compound & symmetry & method & result \\
\hline
Hg$_{2}$SO$_{4}$ & C2 & the Bethe-Salpeter equation (on r2SCAN's bands) & BSE binding energy of the lowest singlet exciton 0.475 eV; E(first bright exciton) − E(S$_{1}$) 0.000 meV; total oscillator strength of the first bright excitonic transition 0.81 per nm³; oscillator strength of the first bright exciton along its strongest polarization direction 2.4 per nm³; ΔE$_{ST}$ 441.5 meV \\
lithium scandium indium chloride (LiScIn$_{2}$Cl$_{6}$) & Fm-3m & the Bethe-Salpeter equation (on r2SCAN's bands) & BSE binding energy of the lowest singlet exciton 0.684 eV; E(first bright exciton) − E(S$_{1}$) 169 meV; total oscillator strength of the first bright excitonic transition 0.18 per nm³; oscillator strength of the first bright exciton along its strongest polarization direction 0.2 per nm³ \\
MgAs$_{2}$O$_{4}$ & P4$_{2}$/mbc & the Bethe-Salpeter equation (on r2SCAN's bands) & BSE binding energy of the lowest singlet exciton 0.672 eV; E(first bright exciton) − E(S$_{1}$) 0.000 meV; offset above S$_{1}$ of the lowest singlet exciton that is not optically dark 0.000 meV; ΔE$_{ST}$ 602.4 meV \\
cesium sodium hydride (Cs$_{3}$Na$_{2}$H$_{5}$) & I4/mmm & the Bethe-Salpeter equation (on r2SCAN's bands) & BSE binding energy of the lowest singlet exciton 0.783 eV; E(first bright exciton) − E(S$_{1}$) 0.000 meV; offset above S$_{1}$ of the lowest singlet exciton that is not optically dark 0.000 meV; ΔE$_{ST}$ 353.1 meV \\
P$_{2}$S & C222$_{1}$ & the Bethe-Salpeter equation (on r2SCAN's bands) & BSE binding energy of the lowest singlet exciton 0.505 eV; E(first bright exciton) − E(S$_{1}$) 16 meV; offset above S$_{1}$ of the lowest singlet exciton that is not optically dark 0.000 meV; total oscillator strength of the first bright excitonic transition 0.16 per nm³; ΔE$_{ST}$ 256.2 meV \\
zinc indium chloride (ZnIn$_{2}$Cl$_{4}$) & Pnma & the Bethe-Salpeter equation (on r2SCAN's bands) & BSE binding energy of the lowest singlet exciton 0.539 eV; E(first bright exciton) − E(S$_{1}$) 29 meV; offset above S$_{1}$ of the lowest singlet exciton that is not optically dark 29 meV; total oscillator strength of the first bright excitonic transition 1.04 per nm³; oscillator strength of the first bright exciton along its strongest polarization direction 3.1 per nm³ \\
Tl$_{2}$SiF$_{6}$ & Fm-3m & the Bethe-Salpeter equation (on r2SCAN's bands) & BSE binding energy of the lowest singlet exciton 0.897 eV; E(first bright exciton) − E(S$_{1}$) 0.000 meV; offset above S$_{1}$ of the lowest singlet exciton that is not optically dark 0.000 meV; total oscillator strength of the first bright excitonic transition 12.73 per nm³; oscillator strength of the first bright exciton along its strongest polarization direction 12.7 per nm³; ΔE$_{ST}$ 1014.4 meV \\
BNH$_{2}$ & P3m1 & the Bethe-Salpeter equation (on r2SCAN's bands) & BSE binding energy of the lowest singlet exciton 0.424 eV; E(first bright exciton) − E(S$_{1}$) 315 meV; ΔE$_{ST}$ 28.3 meV \\
Na2NiO2 & Cmc21 & the Bethe-Salpeter equation (on r2SCAN's bands) & BSE binding energy of the lowest singlet exciton 2.138 eV; E(first bright exciton) − E(S$_{1}$) 1464 meV; total oscillator strength of the first bright excitonic transition 0.24 per nm³; oscillator strength of the first bright exciton along its strongest polarization direction 0.7 per nm³; ΔE$_{ST}$ 922.7 meV \\
TeO2 & P212121 & the Bethe-Salpeter equation (on r2SCAN's bands) & BSE binding energy of the lowest singlet exciton 0.355 eV; E(first bright exciton) − E(S$_{1}$) 0.000 meV; offset above S$_{1}$ of the lowest singlet exciton that is not optically dark 0.000 meV; total oscillator strength of the first bright excitonic transition 1.82 per nm³; oscillator strength of the first bright exciton along its strongest polarization direction 5.5 per nm³; ΔE$_{ST}$ 310.8 meV \\
orthorhombic PtBaH₄ & Immm, No. 71 & the Bethe-Salpeter equation (on r2SCAN's bands) & BSE binding energy of the lowest singlet exciton 0.321 eV; E(first bright exciton) − E(S$_{1}$) 0.000 meV; total oscillator strength of the first bright excitonic transition 2.43 per nm³; oscillator strength of the first bright exciton along its strongest polarization direction 7.3 per nm³ \\
Sillén-type BaBiO$_{2}$Br & Cmcm & the Bethe-Salpeter equation (on r2SCAN's bands) & BSE binding energy of the lowest singlet exciton 0.779 eV; E(first bright exciton) − E(S$_{1}$) 445 meV; total oscillator strength of the first bright excitonic transition 1.21 per nm³; oscillator strength of the first bright exciton along its strongest polarization direction 3.6 per nm³; ΔE$_{ST}$ 207.2 meV \\